Computed values

r²SCAN+DMFT at 600 K with a fixed double counting predicts that NbV3Cr4Al4 (space group P-3m1, no. 164) has a spectral weight on magnetic ions normalised to the total at the poorer edge of the DMFT energy gap, assigned 0 if there is no gap or a broad band sets it of 0.00 %.
DFT (r2SCAN) predicts that CNTSe (space group P1, no. 1) has an effective mass of electrons (7° from the normal to the a–c plane) of 3.0 m_0, a me* (7° from [100]) of 4.2 m_0 and an electron effective mass along a direction 6° from the reciprocal axis c* of 5.5 m_0.
r²SCAN with independent particles and HSE06's gap, where absorption reaches 1 per μm gives BaSi6ON8 (space group Imm2, no. 44) (gap: HSE06, wavelength: 589, thickness: 500) (remark: by direct transitions alone, 0.29 eV above the indirect gap) a photon energy at α = 1 × 10⁴ cm⁻¹ of 5.94 eV.
DFT (r2SCAN) gives Rb2YbNb2O7 (space group I4/mmm, no. 139) an unscreened plasma energy of the conduction electrons of 1.71 eV, a smallest principal value of unscreened ħω_p of 0.01 eV, an energy of the lowest plasmon mode of 1.05 eV, an onset of interband transitions of 0.31 eV, an optical transparency window width ΔE above the plasmon of 0.00 eV and an αs (opaque sample) of 85 %.
DFT (r2SCAN) gives NiCuAl (space group Imma) (at 3 GPa) a lattice constant a of 4.568 angstrom, a b of 4.800 angstrom, a lattice parameter c of 6.597 angstrom, a density ρ of 6.852 g cm⁻³, an average nearest-neighbor distance ⟨dNN⟩ of 2.446 angstrom and a minimum distance from Ni to its nearest neighbors of 2.338 angstrom.
hybrid DFT (HSE06) predicts that B2PAs (space group I-42d, no. 122) (-4.5% uniaxial strain along [110], other dimensions held) has a calculated direct band gap of 1.442 eV.
r²SCAN+rVV10 gives HfSe2 monolayer on a HfN(100) electrode an unrelaxed separation energy per unit area of 1.71 J m-2, a monolayer–substrate separation of 2.76 angstrom, a contact work function of 2.29 eV and a ΔE_vac on adding the sheet of 2.43 eV.
DFT (r2SCAN) predicts that Ag3SbS3 (space group P21/c) has a B/G of 2.87, a longitudinal sound velocity of 2.73 km s⁻¹, a shear wave velocity of 1.33 km s⁻¹, an average speed of sound of 1.50 km s⁻¹, a Debye temperature θD of 159 K and a minimum lattice thermal conductivity κ_min of 0.38 W/(m·K).